First-principles data

Formula; Symmetry; Case; Method; Result
CaZn2Ga3; P6/mmm, No. 191; -; r2SCAN; "absolute value of eQV_zz/h at the zinc nucleus 10.2 MHz; highest zero-field quadrupole resonance frequency of the Zn nuclei 3.07 MHz; Vzz at the Ga nucleus -2.59 ×10²¹ V/m²; asymmetry parameter η of the Ga EFG tensor 0.79; absolute value of eQV_zz/h at the gallium nucleus 10.7 MHz; highest zero-field quadrupole resonance frequency of the Ga nuclei 5.87 MHz"
beta-silicon nitride; -; complex formed by substitutional Ge on the Si site and substitutional Ti on the Si site (Ge_Si–Ti_Si); HSE06; "spin magnetic moment in the 0 charge state 0 μB; spin magnetic moment in the -1 charge state 1 μB"
C6H5N2Cl; P-1, No. 2; -; r2SCAN+rVV10; calculated min. direct gap 2.65 eV
Ca2YWO6; P21/c; -; r2SCAN+U; "⟨q_Bader⟩(Ca) 1.60 e; ⟨q_Bader⟩(Y) 2.21 e; ⟨q_Bader⟩(W) 2.87 e; ⟨q_Bader⟩(O) -1.38 e"